Calculated properties

formula  space group  theory  remark  magnetic moment [μB per formula unit]
Ba1 Cs2 O4  I-42d  DFT (r2SCAN)  -  0.00
LiFe3Co3P4  P-6m2  DFT (LDA)  -  0.00
lithium chromium vanadium oxide Li4CrV3O8  R-3m  r2SCAN+U  -  0.00
CsLuCl4  I41/a  DFT (PBE)  -  0.00
CsCl-type FeAl  -  revTPSS  in its own antiferromagnetic order  0.00
MnFe2Ga3  C2/m  DFT (r2SCAN)  -  0.00
Ba2FeAgO6  Fm-3m  AM05  not the ground state  3.51
rubidium iron sulfide RbFeS2  C2/c  DFT (r2SCAN)  other calculations of this phase find no net moment  3.0
gadolinium zinc gallium sulfide Gd3ZnGaS7  P63  PBE+U  another spin order may be lower  21.0
Gd2Cu9Fe3Sb7  P-6  PBE+U  another spin order may be lower  21.38
monoclinic ZrO2  -  DFT (PBEsol)  -  0.00
Ba1 Br2 O3 W1  Imm2  r2SCAN+rVV10  -  0.00
chromium ruthenium sulfide Cr2RuS5  P63/mmc  r2SCAN+rVV10  the magnetic order is undecided  0.00
intermetallic ReNi2Ir3  P-62m  DFT (r2SCAN)  -  0.00
NaCoF4  Cmmm  DFT (PBEsol)  another spin order may be lower  4.00
BeV2N4  I-42d  DFT (r2SCAN)  -  0.00
Cl1 Cu1 La1 Nb2 O7  Pbam  DFT (r2SCAN)  -  0.00
intermetallic Ru2Co2Ni  P2/m  rVV10  another spin order may be lower  3.52
intermetallic K3Au4  Immm  DFT (r2SCAN)  -  0.00
ThFe2B2  Fddd  DFT (r2SCAN)  -  0.00
hafnium titanium nitride HfTiN  P3m1  DFT (r2SCAN)  the magnetic order is undecided  0.27
molybdenum oxide Mo4O11  Pc  r2SCAN+U  -  0.50
dysprosium iron oxide DyFeO3  Pnma  PBE+D3  in its own antiferromagnetic order; 4f moments left out  0.00
lithium manganese rhodium fluoride LiMnRhF6  P42nm  DFT (r2SCAN)  another spin order may be lower  5.00
CePd2Zn3  P6/mmm  MS1  -  1.24
Ce1 H1 Se1  P63/mmc  DFT (r2SCAN)  -  1.00
HfCu  Cmcm  DFT (r2SCAN)  -  0.00
TaCrIr6  P4/mmm  DFT (LDA)  another spin order may be lower  1.04
Fe5CoSe6  P-3m1  DFT (PBEsol)  another spin order may be lower  12.74
Ge1 O2  I4/m  hybrid DFT (HSE06)  -  0.00
copper chromium selenide CuCr2Se4  Fd-3m  hybrid DFT (HSE06)  -  5.7
As2 La1 Mn2 Te2 Y1  Pmm2  r2SCAN+rVV10  -  0.00